Simulation summary

At the SevenNet-l3i5 (machine-learned potential) level, V₄Cu₃Ni (Fmm2, no. 42) shows a unit cell volume of 390.2 Å³, a number of formula units Z of 4 and a volume per atom of 12.19 Å³.
According to GGA-PBEsol, L12 ThRh₃ has a conventional cell volume of 67.32 Å³ and a number of atoms in the cell of 4.